Simulation summary

We ran r2SCAN on monoclinic AgBOF$_{2}$ in P2$_{1}$/c and found that its per-atom electron population of the occupied Ag(4d) states is 10, its centroid of the occupied Ag 4d PDOS (E$_{VBM}$ = 0) is -1.05 eV, its per-atom electron population of the occupied B(2p) states is 0.9, its centroid of the occupied B 2p PDOS (E$_{VBM}$ = 0) is -6.79 eV, its per-atom electron population of the occupied O(2p) states is 5.0 and its centroid of the occupied O 2p PDOS (E$_{VBM}$ = 0) is -4.08 eV. When K2TlNpS4 in P2/m is calculated with r2SCAN+rVV10, the average atomic basin volume of potassium from Bader analysis is 21.6 Å3, the average atomic basin volume of thallium from Bader analysis is 27.9 Å3, the average atomic basin volume of neptunium from Bader analysis is 19.1 Å3 and the average atomic basin volume of sulfur from Bader analysis is 32.2 Å3.